{"compound": "hexagonal YGa2", "space_group": "P6/mmm", "method": "GGA-PBEsol", "resistivity times mean free path, ρλ (mean over directions) [10⁻¹⁶ Ω m²]": 14.31, "resistivity times mean free path, ρλ (in the basal plane) [10⁻¹⁶ Ω m²]": 13.21, "resistivity times mean free path, ρλ (along c) [10⁻¹⁶ Ω m²]": 17.16, "Poisson's ratio (Hill average)": 0.209, "longitudinal speed of sound in a polycrystal [km/s]": 5.050, "transverse speed of sound in a polycrystal [km/s]": 3.064}
{"compound": "HfMoSi", "space_group": "P3m1", "method": "GGA-PBEsol", "resistivity times mean free path, ρλ (mean over directions) [10⁻¹⁶ Ω m²]": 13.47, "resistivity times mean free path, ρλ (in the basal plane) [10⁻¹⁶ Ω m²]": 10.92, "resistivity times mean free path, ρλ (along c) [10⁻¹⁶ Ω m²]": 25.25, "Poisson's ratio (Hill average)": 0.368, "longitudinal speed of sound in a polycrystal [km/s]": 4.727, "transverse speed of sound in a polycrystal [km/s]": 2.162}